| Compound | Symmetry | Functional | Remark | Magnetic moment [μB/atom] |
|---|---|---|---|---|
| cubic Ru4CeP12 | Im-3 | optB86b-vdW | - | 0.00 |
| PaIn | P4/mmm | r2SCAN meta-GGA | the magnetic order is undecided | 0.57 |